{"compound": "NbGe3", "space_group": "P21/c", "method": "r2SCAN", "unit-cell volume [Å³]": 1214, "number of atoms in the cell": 64, "volume per atom [Å³]": 18.97}
{"compound": "Ac2CaO4", "space_group": "I4/mmm", "method": "HSE06", "unit-cell volume [Å³]": 236.8, "number of formula units Z": 2, "volume per atom [Å³]": 16.92}
{"compound": "Ga3ScAl2N6", "space_group": "P31m", "method": "PET-OMat-S (machine-learned potential)", "unit-cell volume [Å³]": 141.4, "number of formula units Z": 1}
{"compound": "TiPt6Ge6", "space_group": "P6/mmm", "method": "PET-OMat-S (machine-learned potential)", "unit-cell volume (13 atoms) [Å³]": 220.8}
{"compound": "CdCu2GeTe4", "space_group": "I-4", "method": "r2SCAN+rVV10", "unit-cell volume (Z = 2) [Å³]": 452.0, "volume per atom [Å³]": 28.25}
{"compound": "PdTa2S6", "space_group": "C2/m", "method": "PBE+D3(BJ)", "unit-cell volume [Å³]": 336.2, "number of atoms in the cell": 18, "volume per atom [Å³]": 18.68}
{"compound": "Ta7Fe6", "space_group": "R-3m", "method": "PBEsol", "unit-cell volume (hexagonal axes) [Å³]": 550.9, "number of formula units Z": 3}
{"compound": "ScFe5", "space_group": "P6/mmm", "method": "r2SCAN", "remark": "doubtful", "unit-cell volume [Å³]": 83.60, "number of formula units Z": 1}
{"compound": "AgBr3", "space_group": "R-3m", "method": "r2SCAN", "unit-cell volume (hexagonal axes, 12 atoms) [Å³]": 375.8, "volume per atom [Å³]": 31.32}
{"compound": "NiY3", "space_group": "Pnma", "method": "r2SCAN", "unit-cell volume [Å³]": 427.2, "number of formula units Z": 4, "volume per atom [Å³]": 26.70}
{"compound": "Mg2CaSb2", "space_group": "I4/mmm", "method": "SG4", "unit-cell volume (10 atoms) [Å³]": 270.6}
{"compound": "TeO", "space_group": "P42/mnm", "method": "r2SCAN+rVV10", "unit-cell volume (16 atoms) [Å³]": 393.3, "volume per atom [Å³]": 24.58}
{"compound": "CdK2", "space_group": "P6/mmm", "method": "PBEsol", "unit-cell volume (Z = 1) [Å³]": 124.0, "volume per atom [Å³]": 41.32}
{"compound": "C10HgMn2O10", "space_group": "P-1", "method": "rVV10", "unit-cell volume (Z = 1) [Å³]": 351.5}
{"compound": "VZnCaO4", "space_group": "Imma", "method": "HSE06", "unit-cell volume [Å³]": 343.5, "number of formula units Z": 4, "volume per atom [Å³]": 12.27}
{"compound": "Hf3Sr8Ge5O24", "space_group": "I4/mmm", "method": "r2SCAN", "unit-cell volume (80 atoms) [Å³]": 962.4}